First-principles data

Task: estimate the r2SCAN, for the best-conducting or the mean polarisation result for α-Ni2ThP2 (remark: above a zero of ε1 at 0.78 eV that is too damped to count).
Answer: energy of the lowest plasmon for the best-conducting or the mean polarisation 17.45 eV

Task: estimate the r2SCAN+rVV10 with HSE06 band edges result for a vacancy on the Rb sublattice in monoclinic ThSrRb2S4 (P2/m) (site 1a at 0 0 0) (remark: further charges may be stable).
Answer: zero phonon line (electron capture at charge 0) 2.73 eV, relaxation energy (electron capture at charge 0) 0.62 eV, mean phonon energy (electron capture at charge 0) 22 meV, lower bound on the Huang Rhys factor (electron capture at charge 0) 28.3, classical barrier to nonradiative capture (electron capture at charge 0) 1.80 eV and emission peak if radiative (electron capture at charge 0) 2.11 eV